molybdenum trioxide (MoO₃) (space group P4mm) by r²SCAN+rVV10 → net moment per formula unit 0.00 μB
SrCaPb₂Te₄ (space group P4/mmm) by DFT (r2SCAN) → net magnetic moment 0.00 μB/formula unit
MnFe₂Co (space group P3m1) by DFT (PBEsol) (remark: another spin order may be lower) → total magnetic moment 1.32 μB/formula unit
CrSn2 (space group P6422) by DFT (PBEsol) (remark: another spin order may be lower) → total magnetic moment per formula unit 2.48 μB
Ni2NbAl (space group Fm-3m) by DFT (LDA) → total magnetic moment 0.00 μB per formula unit
CsVWO₆ (space group Imma) by DFT (r2SCAN) → magnetic moment 0.00 μB/formula unit
TiMnTe8 (space group P422) by DFT (PBEsol) (remark: another spin order may be lower) → total magnetic moment per formula unit 1.97 μB
NbCo3 (space group I4/mmm) by DFT (LDA) (remark: another spin order may be lower) → total spin moment per formula unit 1.49 μB